Calculated properties

SrInGe (Pnma) | DFT (r2SCAN) | Sr 4d projected DOS at the Fermi level (states/eV per Sr atom) 0.20 | In 5s projected DOS at the Fermi level (states/eV per In atom) 0.10 | In 5p projected DOS at the Fermi level (states/eV per In atom) 0.17 | Ge 4s projected DOS at the Fermi level (states/eV per Ge atom) 0.052 | Ge 4p projected DOS at the Fermi level (states/eV per Ge atom) 0.22
TiV2B2 (P4/mbm) | DFT (r2SCAN) | Ti 3d projected DOS at the Fermi level (states/eV per Ti atom) 0.77 | V 3d projected DOS at the Fermi level (states/eV per V atom) 1.03 | B 2p projected DOS at the Fermi level (states/eV per B atom) 0.12